| compound | symmetry | functional | result |
|---|---|---|---|
| rock-salt TiN | Fm-3m | PBEsol | volume of the conventional unit cell 74.33 Å³; number of formula units Z 4 |
| Th4Si3GeSe4 | C2/m | MACE-MPA-0 (machine-learned potential) | volume of the conventional unit cell 566.4 Å³; number of formula units Z 2; volume per atom 23.60 Å³ |
| Y2Pt3Sn5 | Ibam | r2SCAN | unit cell volume (40 atoms) 910.8 Å³ |
| β-KSbP2Se6 | - | PBE | unit-cell volume 599.6 Å³; number of atoms in the cell 20 |
| NiAg | R-3m | LDA | unit cell volume (hexagonal axes, Z = 3) 78.64 Å³; volume per atom 13.11 Å³ |
| La2Fe3Sn5 | P-1 | r2SCAN | unit-cell volume 1894 Å³; number of atoms in the cell 80 |
| 1T-VSe2 | - | revPBE | volume of the conventional unit cell (3 atoms) 91.86 Å³; volume per atom 30.62 Å³ |
| Sr2SiO4 | I4/mmm | r2SCAN | unit cell volume (Z = 2) 168.7 Å³ |
| In2PAs | R3m | PBE | conventional cell volume (hexagonal axes) 335.8 Å³; number of formula units Z 3; volume per atom 27.99 Å³ |
| CuAgAs2N4 | I-4 | MACE-MPA-0 (machine-learned potential) | unit-cell volume 198.8 Å³; number of formula units Z 2 |
| HfZrCo2Au2Zn2 | P-4m2 | SevenNet-l3i5 (machine-learned potential) | unit cell volume (8 atoms) 126.3 Å³ |
| tetragonal GeO2 | - | TPSS | unit-cell volume 58.50 Å³; number of formula units Z 2; volume per atom 9.750 Å³ |